With DFT-r2SCAN, we obtain for C1 Hf2 S1 in #166 a density of electronic states g(E) within roughly 0.2 eV on either side of the Fermi level of 0.294 states/eV per atom, a mean Fermi speed of 4.384 10⁵ m/s, an unscreened plasma energy averaged over polarisation directions of 3.353 eV, a basal-plane Drude plasma energy ħω_p of 3.972 eV and a product of resistivity and electron mean free path in the ab plane of 18.01 10⁻¹⁶ Ω m². Calculations on hole carriers in Ca3 S2 Se1 in #164 with r²SCAN + spin-orbit coupling yield a maximum PF/τ at 300 K with a Seebeck coefficient of at least 100 μV/K in magnitude of 4.5 ×10¹⁰ W/(m K² s). With r²SCAN+rVV10, we obtain for the Mg-In-Bi compound Mg₃In₄Bi₅ in #12 a plasma frequency of 3.59 eV, a root-mean-square Fermi velocity of 6.26 ×10⁵ m/s, a resistivity–mean free path product (ρλ) of 26.0 ×10⁻¹⁶ Ω m², a smallest principal plasma frequency of 3.02 eV, a Drude plasma energy (maximum over directions) of 4.24 eV and a ρ0λ along the best axis of 19.8 ×10⁻¹⁶ Ω m². With r²SCAN+rVV10 with HSE06 band edges, we obtain for a MoS₂/HfSSe heterobilayer (remark: this method failed a lab check: barrier for holes) a valence-band edge of HfSSe above that of MoS₂ of 0.0443 eV. With DFT-HSE06, we obtain for LuScO3 in P63cm a computed smallest direct band-gap energy Eg,dir of 4.71 eV. Calculations on rosiaite-type SrSb₂O₆ (at 600 K) with DFT-r2SCAN yield a median vg (heat carriers, lowest-κ direction) of 1.7 km/s and a median lifetime of heat-carrying phonons along the direction of lowest thermal conductivity of 7.2 ps. Calculations on Bi1 Ga2 Sb1 in #115 with DFT (LDA) yield a formation energy of -0.05 eV/atom. With r²SCAN+rVV10, we obtain for La₃CuO₆ (lanthanum copper oxide) in #10 a computed smallest direct gap of 1.292 eV.